Simulation summary

| Crystal | Symmetry | Theory | Result |
|---|---|---|---|
| Ca2Eu2Sb2O | No. 139 | PBE | volume of the unit cell (14 atoms) 387.1 Å³; volume per atom 27.65 Å³ |
| Sr(N3)2 | No. 70 | r2SCAN | unit cell volume (56 atoms) 834.4 Å³; volume per atom 14.90 Å³ |
| AgIn2SbTe2 | No. 8 | r2SCAN | cell volume 415.4 Å³; number of formula units Z 2 |
| ilmenite CdSnO3 | No. 148 | SevenNet-0 (machine-learned potential) | volume of the conventional unit cell (hexagonal axes) 407.9 Å³; number of atoms in the cell 30 |
| RbTlS | No. 156 | PET-OMat-S (machine-learned potential) | unit cell volume (3 atoms) 109.6 Å³; volume per atom 36.52 Å³ |
| cubic CsPbF3 | No. 221 | PBEsol | unit cell volume (5 atoms) 111.1 Å³ |
| CsCeZnSe2S | Cmcm | r2SCAN | unit cell volume 744.2 Å³; number of atoms in the cell 24; volume per atom 31.01 Å³ |
| Y6NbO12 | No. 148 | PBEsol | volume of the unit cell (hexagonal axes) 757.3 Å³; number of formula units Z 3; volume per atom 13.29 Å³ |